Formula	Space group	Theory	Result
Zr2SnSSe5	Cm	rev-vdW-DF2	cell volume (Z = 2) 455.1 Å³; volume per atom 25.29 Å³
Mn2CoGe	P4/mmm	MACE-MPA-0 (machine-learned potential)	cell volume 48.87 Å³; number of atoms in the cell 4
FeCoAl	I4mm	PBEsol	cell volume 68.35 Å³; number of formula units Z 2; volume per atom 11.39 Å³
Cd2Hg3Se3Te2	R3m	PBEsol	cell volume (hexagonal axes, 30 atoms) 928.6 Å³
Bi2Si2O7	C2/m	HSE06	cell volume (Z = 2) 306.5 Å³; volume per atom 13.93 Å³
U2PN2	P-3m1	PBEsol	cell volume (Z = 1) 77.58 Å³
La2S3	Pnma	PBE	cell volume 506.4 Å³; number of formula units Z 4
pyrochlore AgTaO3	Fd-3m	r2SCAN	cell volume (Z = 16) 1130 Å³
MgGaAlSe3Te	P1	LAK	cell volume 197.9 Å³; number of atoms in the cell 7
KSr2SbTe4	R-3m	r2SCAN+rVV10	cell volume (hexagonal axes) 887.0 Å³; number of atoms in the cell 24
Sc4SSeTe4	R3m	rev-vdW-DF2	cell volume (hexagonal axes) 797.3 Å³; number of formula units Z 3
Sr2Pt3LiSn4	P-4m2	PET-OMat-S (machine-learned potential)	cell volume 239.1 Å³; number of atoms in the cell 10; volume per atom 23.91 Å³
Rb4O8ICl3	Imm2	HSE06	cell volume 687.1 Å³; number of formula units Z 2; volume per atom 21.47 Å³
ScAl3O6	R3	MACE-MPA-0 (machine-learned potential)	cell volume (hexagonal axes) 283.4 Å³; number of formula units Z 3; volume per atom 9.445 Å³
Ba8Mn13Pd3O40	P2/m	HSE06	cell volume 826.9 Å³; number of formula units Z 1; volume per atom 12.92 Å³
Ga3Al2BAs6	P3m1	HISS	cell volume (Z = 1) 252.3 Å³